Within r2SCAN, Ge1 Pd2 Sr5 [I4/mcm, tetragonal] is found to have an E$_{hull}$ of 33 meV per atom, an E$_{coh}$ per atom of 3.18 eV/atom, a DOS(E$_{F}$) of 0.55 per eV per atom, a band value of the electronic specific heat coefficient of 10.40 mJ/(mol K²) and a mass density of 4.74 g/cm3. Within r2SCAN, Ba1 Ge1 Pt1 Zn2 [I4mm, tetragonal] is found to have an E$_{hull}$ of 76 meV per atom, an E$_{coh}$ per atom of 3.50 eV/atom, a DOS(E$_{F}$) of 0.38 per eV per atom, a band value of the electronic specific heat coefficient of 4.45 mJ/(mol K²), a mass density of 8.41 g/cm3 and an E$_{form}$ (SOC) of -0.571 eV/atom. Au1 Cu1 Hf1 [P4/mmm, tetragonal] was studied in r2SCAN, where its E$_{hull}$ equals 66 meV per atom, its E$_{coh}$ per atom equals 4.93 eV/atom, its DOS(E$_{F}$) equals 0.31 per eV per atom, its band value of the electronic specific heat coefficient equals 2.22 mJ/(mol K²), its mass density equals 14.57 g/cm3 and its E$_{form}$ (SOC) equals -0.390 eV/atom. Within r2SCAN, Al3 Ni12 Zr1 [P4/mmm, tetragonal] is found to have an E$_{hull}$ of 10 meV per atom, an E$_{coh}$ per atom of 4.94 eV/atom, a DOS(E$_{F}$) of 0.57 per eV per atom, a band value of the electronic specific heat coefficient of 21.4 mJ/(mol K²) and a mass density of 7.96 g/cm3.